Calculated properties

Task: estimate the r²SCAN+D3(BJ) result for orthorhombic Ag$_{2}$GeS$_{2}$Se (space group No. 36).
Answer: conventional cell volume (Z = 4) 554.0 Å³

Task: estimate the DFT-PBEsol result for cubic magnesium fluorotitanate (space group No. 225).
Answer: conventional cell volume (32 atoms) 455.6 Å³ and volume per atom 14.24 Å³

Q: What does DFT-r2SCAN give for monoclinic OsZr$_{5}$ (space group No. 12)?
A: The conventional cell volume is 254.9 Å³ and the number of formula units Z is 2.

Q: What does DFT-PBE give for SrSO3 (space group P21/m)?
A: The conventional cell volume (10 atoms) is 147.8 Å³.

Task: estimate the r²SCAN+D3(BJ) result for Al5BiAs2Se3 (space group Pmm2).
Answer: conventional cell volume 278.5 Å³, number of formula units Z 1 and volume per atom 25.32 Å³

Task: estimate the rSCAN result for tetragonal Ag$_{2}$AuSc (space group No. 139).
Answer: conventional cell volume (8 atoms) 143.5 Å³

Task: estimate the r²SCAN+rVV10 result for orthorhombic MgLi$_{2}$SiTe$_{2}$Se$_{2}$ (space group No. 31).
Answer: conventional cell volume (16 atoms) 422.6 Å³

Task: estimate the DFT-HSE06 result for tetragonal Co$_{2}$LaGe$_{2}$ (space group No. 139).
Answer: conventional cell volume 167.5 Å³, number of formula units Z 2 and volume per atom 16.75 Å³

Q: What does PET-OMat-S (machine-learned potential) give for ScTaGe2Te2 (space group P4mm)?
A: The conventional cell volume is 126.5 Å³, the number of atoms in the cell is 6 and the volume per atom is 21.08 Å³.

Q: What does MACE-MPA-0+D3(BJ) (machine-learned potential) give for zinc-blende CdTe (space group F-43m)?
A: The conventional cell volume (8 atoms) is 280.8 Å³ and the volume per atom is 35.09 Å³.

Q: What does DFT-HSE06 give for trigonal BiMg$_{3}$Sb (space group No. 156)?
A: The conventional cell volume is 134.7 Å³, the number of formula units Z is 1 and the volume per atom is 26.94 Å³.

Q: What does AM05 give for tetragonal AlGa$_{2}$Sb$_{3}$ (space group No. 119)?
A: The conventional cell volume is 348.3 Å³ and the number of formula units Z is 2.

Q: What does DFT-r2SCAN give for Cu2HgGeTe2S2 (space group Pmn21)?
A: The conventional cell volume is 387.9 Å³ and the number of formula units Z is 2.

Q: What does DFT-PBE give for orthorhombic TiZrGe$_{2}$S$_{8}$ (space group No. 71)?
A: The conventional cell volume is 500.6 Å³ and the number of formula units Z is 2.

Q: What does DFT-r2SCAN give for trigonal SnInZnMg (space group No. 156)?
A: The conventional cell volume (Z = 1) is 96.31 Å³.

Task: estimate the DFT-r2SCAN result for orthorhombic Al$_{4}$AgRhY$_{2}$ (space group No. 38).
Answer: conventional cell volume (Z = 2) 307.5 Å³